Calculated properties

formula; space group; method; result
Nb2Ru3In2; R-3m, No. 166; DFT-r2SCAN; "field gradient Vzz (Nb) 9.44 ×10²¹ V/m²; field gradient's asymmetry (Nb) 0.00; quadrupole coupling size (Nb) 73.1 MHz; highest NQR line (Nb) 12.2 MHz; field gradient Vzz (In) -6.71 ×10²¹ V/m²; field gradient's asymmetry (In) 0.00"
ScTiIn; Cmcm; DFT-r2SCAN; "mean Bader charge (Sc) 1.30 e; mean Bader charge (Ti) 0.36 e; mean Bader charge (In) -1.66 e"
Pd4Pt3Cu; C2/m, No. 12; DFT-r2SCAN; "mean Bader charge (Pd) 0.06 e; mean Bader charge (Pt) -0.20 e; mean Bader charge (Cu) 0.35 e"
CaLuS2; P4/mmm, No. 123; PET-MAD-S 1.6 (machine-learned potential); bulk modulus 82 GPa